Simulation summary

* cubic Ca3InN [Pm-3m, no. 221]: PBEsol unit cell volume 116.3 Å³, number of formula units Z 1, volume per atom 23.26 Å³
* rhombohedral BGaZr2 [R-3m, no. 166]: PBEsol volume of the unit cell (hexagonal axes, 12 atoms) 206.3 Å³
* monoclinic Na2SbScSe4 [P2/m, no. 10]: PBEsol unit cell volume 191.8 Å³, number of atoms in the cell 8, volume per atom 23.97 Å³
* monoclinic BS3Tl3 [P21/m, no. 11]: r2SCAN unit cell volume 364.3 Å³, number of formula units Z 2
* LiYRuH6 [F-43m]: r2SCAN unit cell volume (36 atoms) 320.4 Å³
* rock-salt MnSe: r2SCAN unit-cell volume 159.4 Å³, number of atoms in the cell 8
* cubic In4N3Sb [P-43m, no. 215]: r2SCAN cell volume V 157.2 Å³, number of atoms in the cell 8, volume per atom 19.65 Å³
* cubic ClCs3In6 [Pm-3m, no. 221]: r2SCAN volume of the unit cell 383.3 Å³, number of atoms in the cell 10, volume per atom 38.33 Å³